monoclinic RbK3Th2Te6 in C2/m / r2SCAN+rVV10 / hull distance: 42 meV per atom / cohesive energy: 4.04 eV atom⁻¹ / density: 5.02 g/cc / DFT+SOC formation energy: -1.422 eV atom⁻¹
monoclinic Rb2AgHg in P2_1/m / r2SCAN / bare conduction-electron plasma energy Ep: 2.84 eV / unscreened plasma energy (minimum over polarisation directions): 1.95 eV / energy of the lowest plasmon mode: 4.22 eV / width of the transparent window on the high-energy side of the plasmon: 0.20 eV / solar absorptance of an opaque sample: 57 % / VLT (10 nm film): 49 %
pyrochlore lutetium dititanate in Fd-3m / r2SCAN shifted to the HSE06 gap / energy at which direct absorption first reaches 10 per micrometre: 4.69 eV / absorption coefficient at 589 nm from direct transitions: 0.00 per μm / photovoltaic efficiency limit of a 0.5 μm film from direct optical transitions: 0.0 %
rhombohedral BeMg4SSe4 in R3m / r2SCAN / volume per atom: 23.7 Å³ per atom
Zr2TaIr in P42/mmc / PBEsol / second-order elastic constant C33: 350.5 GPa / second-order elastic constant C44: 22.70 GPa / Poisson's ratio νH in the Hill approximation: 0.386 / longitudinal wave velocity of the polycrystalline aggregate: 4.412 km s⁻¹ / vt (polycrystal): 1.903 km s⁻¹ / Debye temperature (elastic): 243.4 K
Na2ZnPd2O6 in C2/m / r2SCAN / volume per atom: 11.8 Å³ per atom
monoclinic La3Pd4In7 in C2/m / r2SCAN / volume per atom: 23.3 Å³ per atom
rhombohedral KSb(PO4)2 in R-3, p-type carriers / r2SCAN + SOC / maximum power factor divided by relaxation time at 300 K: 17 ×10¹⁰ W/(m K² s) / maximum power factor divided by relaxation time at 600 K: 22 ×10¹⁰ W/(m K² s) / maximum power factor divided by relaxation time at 900 K: 20 ×10¹⁰ W/(m K² s)
Rb5TbO4 in Pmmn / PBEsol, with HSE06's band energies / acoustic phonon contribution to electron resistivity (to the nearest 5%): 0.00 % / momentum relaxation time τm of electrons: 9 fs / μn from full matrix elements, maximum over axes: 37 cm²/(V s) / n-type Seebeck coefficient magnitude predicted by that model for 10¹⁸ carriers/cm³: 360 uV/K / DOS effective mass m*d of electrons with HSE06 band energies: 0.45 m_e / product of the electron mobility and the 3/2 power of the relative DOS effective mass: 10 cm²/(V s)
hexagonal ScZrSnC in P6_3mc / r2SCAN / absorptive part ε2 of the interband dielectric function averaged from 800 to 2500 nm: 32
trigonal SiO2(10-10) covered by ZnAs(010), lattice match 2 / r2SCAN+rVV10 / minimum atom–atom distance between film and substrate: 1.81 Å
a-Se67S24Ge9 / r2SCAN+rVV10 (remark: a learned potential made the glass) / density: 3.71 g/cc
triclinic PbCd3Se2S2 in P1, P1 ordering, 50% unlike pairs / HSE06 (remark: doubtful: it includes the strain energy of another functional's geometry) / relative energy taking the Cm atomic ordering with 64% unlike-species pairs as zero: 16.46 meV per atom
amorphous Si95Al5 oxynitride with 85% N / r2SCAN (remark: a learned potential made the glass) / static relative permittivity: 8.006
Zn3Se2S in Cc, F on Se's site, site 4a at 0.38 0.25 0.63, in the growth that favours it most / r2SCAN with HSE06 band edges / E_f(q = +1, EF = E_VBM): -0.23 eV / E_f(q = 0, EF = E_VBM): 2.25 eV / E_f(q = -1, EF = E_VBM): 3.95 eV
CsGa3 in I-4m2, at 300 K / r2SCAN / median mean free path of heat carriers: 29 nm / median heat-carrier speed: 2.0 km s⁻¹ / median τph (heat carriers): 13 ps
tetragonal LaIrIn2Te in P4/mmm / r2SCAN+rVV10 / (Vxx − Vyy)/Vzz at the La site: 0.00 / EFG tensor eigenvalue Vzz for In: -52.0 ×10²¹ V/m² / (Vxx − Vyy)/Vzz at the In site: 0.02
triclinic Bi2TeS3 in P1 / r2SCAN / K0: 17 GPa
orthorhombic Zr3Ge4 in Cmcm, ε_biax = -1% in the (100) plane / r2SCAN / density of states N(E) averaged over approximately EF ± 0.4 eV: 0.393 states/eV per atom / E_strained − E_unstrained: 2.640 meV per atom / direction-averaged in-plane stress σip (positive for tension): -2.176 GPa
La2SbTe in P4/mmm / r2SCAN+rVV10 / C_abs/V of a small sphere in water (400–700 nm): 12 μm²/μm³ / C_abs/V of a small sphere in water (700–1350 nm): 14 μm²/μm³
monoclinic Rb3CuCd2Cl9 in C2/m / r2SCAN+U+rVV10 / hull distance: 28 meV per atom / density: 3.65 g/cc
takedaite (tricalcium borate), vacancy on the Ca sublattice / r2SCAN with HSE06 band edges (remark: further charges may be stable) / luminescence band width at 300 K for capture of an electron by the defect with charge -1: 0.82 eV
hexagonal W3GaC2 in P6_3/mmc, ε_biax = -1.6% in the (0001) plane / r2SCAN / volume per atom: 12.2 Å³ per atom
orthorhombic ScGaN2 in Pna2_1 / r2SCAN, harmonic / r²SCAN maximum phonon frequency ω_max: 746 cm-1 / lowest wavenumber of the cell-doubling phonons calculated with r2SCAN (negative if imaginary): 89 cm-1 / r2SCAN ratio of the top to the bottom of the first phonon gap (1 if gapless): 1.18 / volumetric heat capacity at 298 K in the harmonic approximation (r2SCAN): 2.369 MJ/(m³·K)
tetragonal ScTiO in P4/nmm / r2SCAN / C_abs/V of a small sphere in water (400–700 nm): 25 μm²/μm³ / C_abs/V of a small sphere in water (700–1350 nm): 7.5 μm²/μm³
tetragonal RuRh2Pt in I4/mmm / PBEsol / resistivity ρ at 300 K: 7.7 μΩ cm
hexagonal LaTaSi3 in P6_3/mmc / r2SCAN / C_abs/V of a small sphere in water (400–700 nm): 9.7 μm²/μm³ / C_abs/V of a small sphere in water (700–1350 nm): 4.7 μm²/μm³
MgGeP2(110) covered by Ru4Si3(001) / r2SCAN+rVV10 / minimum atom–atom distance between film and substrate: 2.27 Å / interfacial dipole shift: 0.07 eV
orthorhombic Ba8Sr8Ca8Mo8O47S in Imm2 / r2SCAN / computed electronic band gap: 2.11 eV
triclinic PtWCl6 in P-1 / r2SCAN+rVV10 / volume per atom: 22.8 Å³ per atom
Ni2Cu3Ga8 in Cmmm / r2SCAN / n(Ni 3d) per atom summed over filled states: 8.9 / mean energy of the filled nickel 3d states measured from the Fermi level: -2.40 eV / n(Cu 3d) per atom summed over filled states: 9.7 / mean energy of the filled copper 3d states measured from the Fermi level: -3.91 eV / n(Ga 4s) per atom summed over filled states: 1.1 / mean energy of the filled gallium 4s states measured from the Fermi level: -6.94 eV
orthorhombic ZrZnGaAl in Pmmm / r2SCAN / ħω_p: 5.7 eV / root-mean-square Fermi velocity: 0.98 ×10⁶ m/s / ħω_ln: 21 meV / ħω̄_2: 24 meV / Eliashberg function moment 2∫ω α²F(ω) dω: 120 meV² / phonon energy at 50% of the integrated e-ph coupling strength λ: 23 meV